Crystal, Symmetry, Theory, Remark, Result
hafnium tantalum niobium nitride HfTaNbN3, "P3m1, #156", PBEsol, -, unit cell volume 64.54 Å³; number of atoms in the cell 6
CdZn3Te4, P-4m2, MACE-MPA-0 (machine-learned potential), -, unit cell volume (8 atoms) 251.7 Å³; volume per atom 31.46 Å³
intermetallic V3Mo3Ni2, "R32, #155", HSE06, -, "unit cell volume (hexagonal axes, Z = 3) 322.5 Å³"
strontium magnesium oxide Sr3MgO4, "Pm-3m, #221", r2SCAN+SOC, -, volume of the unit cell 125.9 Å³; number of atoms in the cell 8
Sb2Sc3Se, "Immm, #71", HSEsol, -, conventional cell volume (12 atoms) 274.5 Å³
Cd3Sb2, P21/m, r2SCAN+rVV10, -, volume of the unit cell (Z = 8) 1198 Å³
BaMg2Se3, Cmc21, r2SCAN, -, unit cell volume 755.8 Å³; number of formula units Z 4; volume per atom 31.49 Å³
bcc Zr, -, MEAM (force field), -, volume of the unit cell (2 atoms) 45.89 Å³
intermetallic SrPd, "C2/m, #12", PET-MAD-S 1.6 (machine-learned potential), -, unit cell volume (Z = 4) 270.8 Å³
In3AlN4, R3m, MACE-MPA-0 (machine-learned potential), -, conventional cell volume (hexagonal axes) 352.2 Å³; number of atoms in the cell 24
PSe5Zr4, "C2/m, #12", PBEsol, -, conventional cell volume 444.0 Å³; number of atoms in the cell 20
strontium zirconium tin oxide Sr2ZrSnO6, "Amm2, #38", rigid-ion Morse (force field), doubtful, volume of the unit cell 279.1 Å³; number of formula units Z 2